Crystal, Space group, Theory, Electronic heat capacity coefficient [mJ/(mol K²)]
orthorhombic NbWC₂, Amm2, PBEsol+DMFT, 7.068
SrRu3Ga2, P6/mmm, PBEsol+DMFT, 36.210